Simulation summary

Compound & Space group & Theory & Surface energy in the random phase approximation [J m⁻²] \\
\hline
C1 Ga1 Y3 & #221 & RPA on RPBE's orbitals, for r2SCAN+rVV10's lowest face & 1.33 \\